First-principles data

| Formula | Space group | System | Functional | Remark | Result | experimental value |
|---|---|---|---|---|---|---|
| CaMg(PO4)F | C2/c | - | HSE | - | calculated band gap 7.69 eV | - |
| γ-germanium(II) telluride | - | (100) surface | r²SCAN | on (100), C next to Ge, H to Te | barrier to splitting gaseous CH4 in r2SCAN 2.572 eV; energy of CH4's fragments side by side in r2SCAN 1.98 eV; transition-state energy for splitting CH4 in r2SCAN 2.57 eV | - |
| Ba2NiRuTe6 | P2_1/c | - | r²SCAN | - | density 6.31 g/cm³; energy above competing phases 83 meV/atom; cohesive energy 3.82 eV/atom | - |
| Sr | Fm-3m | - | GGA-PBEsol | - | bulk modulus 13 GPa | bulk modulus = 11.61 GPa (fcc, 298 K, annealed) |
| Y5In2Bi | I4/mcm | - | r²SCAN | - | electrons per atom (filled shells, Bi 6s) 1.6; band centre from the Fermi level (filled shells, Bi 6s) -11.34 eV; electrons per atom (filled shells, Bi 6p) 3.8; band centre from the Fermi level (filled shells, Bi 6p) -3.01 eV | - |
| LaGa4 | I4/mmm | - | vdW-DF | without LO-TO splitting | highest zone-center phonon 219 cm⁻¹ | - |
| KNaTeO3·3H2O | P31c | - | r²SCAN | - | static dielectric constant 5.7 | - |
| Ti2FeIr2CuIn2 | P-4m2 | - | r²SCAN | - | field gradient Vzz (Cu) 0.07 ×10²¹ V/m²; field gradient's asymmetry (Cu) 0.00; quadrupole coupling size (Cu) 0.389 MHz; highest NQR line (Cu) 0.194 MHz; field gradient Vzz (In) -2.54 ×10²¹ V/m²; field gradient's asymmetry (In) 0.89 | - |
| Cs3Cd2SnF9 | P-3m1 | - | r²SCAN | - | electrons per atom (filled shells, Cs 5p) 5.9; band centre from the valence band top (filled shells, Cs 5p) -7.41 eV; electrons per atom (filled shells, Cd 4d) 9.9; band centre from the valence band top (filled shells, Cd 4d) -7.23 eV; electrons per atom (filled shells, Sn 5s) 1.8; band centre from the valence band top (filled shells, Sn 5s) -3.50 eV | - |
| CuScTe2 | C2/m | holes | HSE06 with spin–orbit coupling | - | highest power factor over relaxation time (with a coefficient of at least 100 microvolt per K, 300 K) 3.8 ×10¹⁰ W/(m K² s) | - |
| Zr6RhZn | R-3 | - | r²SCAN | - | interband ε2 (0.5 eV) 94; interband ε2 (0.75 eV) 71; interband ε2 (1 eV) 48; interband ε2 (1.25 eV) 42; interband ε2 (1.5 eV) 37; interband ε2 (2 eV) 27 | - |
| ScPt3(110) (Pm-3m)/GdScO3(001) (Pnma) stack | - | - | r2SCAN+rVV10 | - | shortest distance across 1.96 Å; interface dipole -0.312 eV | - |
| BaPd2Si2 | Cmcm | - | r²SCAN | - | states at the Fermi level per eV per atom of its element (Ba 5d) 0.23; states at the Fermi level per eV per atom of its element (Pd 4d) 0.17; states at the Fermi level per eV per atom of its element (Si 3p) 0.30 | - |
| copper(II) titanate | P-1 | at 300 K | r²SCAN | - | median free path (heat carriers) 54 nm; median speed (heat carriers) 3.7 km/s; median lifetime (heat carriers) 13 ps | - |
| Sr2ZnTe2F2 | P-4m2 | electrons | r2SCAN with spin–orbit coupling | - | Seebeck coefficient at 900 K (doping 1e+18 per cm³) -558 μV/K; Seebeck coefficient at 900 K (doping 1e+19 per cm³) -366 μV/K; Seebeck coefficient at 900 K (doping 1e+20 per cm³) -218 μV/K; Seebeck coefficient at 900 K (doping 1e+21 per cm³) -146 μV/K | - |
| cubic perovskite potassium trifluoronickelate | - | +0.75% biaxial strain in the (001) plane | GGA-PBEsol | doubtful | electron effective mass 2.23 electron masses | - |